{"compound": "MnCu5Au6", "space_group": "P2/m", "method": "DFT-r2SCAN", "manganese 3d occupation number per atom": 5.5, "mean energy of the filled manganese 3d states measured from the Fermi level [eV]": -3.54, "copper 3d occupation number per atom": 9.8, "mean energy of the filled copper 3d states measured from the Fermi level [eV]": -2.53, "gold 5d occupation number per atom": 9.7, "mean energy of the filled gold 5d states measured from the Fermi level [eV]": -4.94}
{"compound": "monoclinic Zn₃AsBr₃", "space_group": "#6", "method": "r2SCAN+D3(BJ)", "lowest ω_opt(Γ) (< 0 if imaginary) [cm^-1]": 41.10, "one-third of the trace of the high-frequency dielectric tensor": 4.751, "directionally averaged long-wavelength refractive index": 2.180}
{"compound": "tetragonal WOBr₄ (tungsten oxytetrabromide)", "space_group": "#79", "system": "Va_{O}, host decomposition products as atomic reservoirs", "method": "r2SCAN+rVV10 with HSE06 band edges", "remark": "further charges may be stable", "defect formation energy with E_F halfway between the VBM and CBM [eV]": 0.44}
{"compound": "Sb2O(SO4)(TeO3)", "space_group": "P-1", "method": "DFT-r2SCAN", "stiffness matrix element C45 [GPa]": -3.2, "stiffness matrix element C46 [GPa]": -0.1, "stiffness matrix element C56 [GPa]": 0.6}
{"compound": "orthorhombic MgInAlS₄", "space_group": "#74", "method": "vdW-DF3-opt2", "net spin moment [μ_B/atom]": 0.00}
{"compound": "Fr2Fe3F8", "space_group": "C2/m", "method": "r2SCAN+U", "ΔE_hull [meV atom⁻¹]": 32, "density [g/cm^3]": 5.15, "spin-orbit-corrected formation energy per atom [eV per atom]": -2.637}
{"compound": "tetragonal Nb₃V₅O₂₀", "space_group": "#85", "method": "r2SCAN+U", "density [g/cm^3]": 3.92, "ΔE vs. competing phases [meV atom⁻¹]": 16}
{"compound": "Y2Mn2Cm2O5Te2F2", "space_group": "C2", "method": "DFT-r2SCAN", "enthalpy of formation [eV per atom]": -2.93}